Computed values

* AuInCl4 (space group P21/c): r2SCAN total spin moment 0.00 μB/formula unit
* W₅Mo₄Fe (space group P4/mmm): PBEsol (remark: another spin order may be lower) net magnetic moment 2.15 μB/formula unit
* KTl₂ScF₆ (space group Fm3̄m): HSE06 net moment 0.00 μB/formula unit
* CoPt₂In₃ (space group P3̄m1): LDA (remark: another spin order may be lower) magnetic moment 0.94 μB per formula unit
* Ag₂FeO₂ (space group P3̄m1): r2SCAN total spin moment 0.00 μB/formula unit
* MgB₂H₂F₆ (space group P3̄): r2SCAN total magnetic moment 0.00 μB per formula unit
* NaLi₃S₂ (space group P3̄m1): r2SCAN magnetic moment 0.00 μB per formula unit
* Zr₂SiAsSeS (space group P4̄m2): LDA total spin moment 0.00 μB/formula unit
* CdBi₄ (space group P2₁/c): r2SCAN+rVV10 total magnetic moment per formula unit 0.00 μB
* HgTlSi7As (space group P3m1): r2SCAN+rVV10 net moment 0.00 μB/formula unit
* Co₃Pd (space group Imm2): PBEsol (remark: another spin order may be lower) total spin moment per formula unit 5.47 μB
* FeCo₂ (space group P3̄m1): rVV10 magnetic moment 5.72 μB/formula unit